Computed values

Formula	Space group	Theory	Fermi-level density of states g(E$_{F}$) in the presence of SOC [per eV per atom]	Atomisation energy per atom including spin-orbit effects [eV atom⁻¹]
orthorhombic WVNb$_{6}$	Amm2, no. 38	r2SCAN meta-GGA	0.97	6.28